Simulation summary

crystal  symmetry  case  functional  R(633 nm) from DMFT [%]  optical absorption coefficient α at λ = 633 nm (DMFT) [per μm]  DMFT absorption onset (α = 5 μm⁻¹) in the insulating state [eV]  DMFT solar absorptance of a 200 nm film [%]
MoPrO$_3$  Pnma, No. 62  double counting: following, bands: r2scan, kelvin: 600, wavelength: 633  r²SCAN+DMFT at 600 K with no U on the anions  19  14.2  1.1  75